First-principles data

Within DFT (LDA), tetragonal BaThSbS [No. 129] is found to have a unit-cell volume of 242.7 Å³ and a number of formula units Z of 2.
HfMo3C2N2 [C2/m] was studied in HISS, where its unit-cell volume (Z = 2) equals 168.7 Å³.
Within r2SCAN+SOC, tetragonal MgZnGeS4 [No. 82] is found to have a unit-cell volume of 305.1 Å³ and a number of formula units Z of 2.
Within r2SCAN+rVV10, orthorhombic Lu2S3 (lutetium(III) sulfide) [No. 62] is found to have a unit-cell volume of 400.8 Å³, a number of atoms in the cell of 20 and a volume per atom of 20.04 Å³.
Sc2NbC3 [Immm] was studied in DFT-r2SCAN, where its unit-cell volume (12 atoms) equals 144.2 Å³.
trigonal Mn2Pd [No. 164] was studied in SCAN (remark: doubtful), where its unit-cell volume (Z = 1) equals 35.56 Å³.
trigonal HfVPb3S10 [No. 156] was studied in rev-vdW-DF2, where its unit-cell volume equals 337.0 Å³, its number of atoms in the cell equals 15 and its volume per atom equals 22.47 Å³.
tetragonal sodium thiophosphate was studied in vdW-DF3-opt2, where its unit-cell volume equals 333.8 Å³ and its number of atoms in the cell equals 16.